Computed values

compound	symmetry	functional	volume of the conventional unit cell [Å³]	number of formula units Z
Nb₂Si₂CGe₃	Cmm2, #35	PBEsol	274.8	2